r²SCAN run on IrCaNaH₆ [F4̄3m, cubic] finished: magnetic moment = 0.00 μB/formula unit
r²SCAN run on Ga₂CdZr₄ [Cmmm, orthorhombic] finished: magnetic moment = 0.00 μB/formula unit
r²SCAN run on Ca₂BN₂Cl [Pnma, orthorhombic] finished: magnetic moment = 0.00 μB/formula unit
optB86b-vdW run on RuFeCaGe₂ [I4̄m2, tetragonal] finished: magnetic moment = 1.82 μB/formula unit
r²SCAN run on Ga₅NiCo₄ [P4/m, tetragonal] finished: magnetic moment = 0.00 μB/formula unit
PBEsol run on RuTi₃ [Fm3̄m, cubic] (remark: other calculations of this phase find no net moment) finished: magnetic moment = 1.06 μB/formula unit
HSE06+D3 run on C15 ZrCo2 [Fd-3m] (remark: in its own antiferromagnetic order) finished: magnetic moment = 0.00 μB/formula unit
rev-vdW-DF2 run on SnZrSe₃ [P2₁/m, monoclinic] finished: magnetic moment = 0.00 μB/formula unit
r2SCAN+rVV10 run on Al₂GeSiTe₆ [Cm, monoclinic] finished: magnetic moment = 0.00 μB/formula unit
r²SCAN run on ScInSn [Cmcm] finished: magnetic moment = 0.00 μB/formula unit
r²SCAN run on WTa₂C₃ [P6̄m2, hexagonal] finished: magnetic moment = 0.00 μB/formula unit
PBEsol run on Mo₂FeRbO₈ [P3̄m1, trigonal] (remark: in its own antiferromagnetic order) finished: magnetic moment = 0.00 μB/formula unit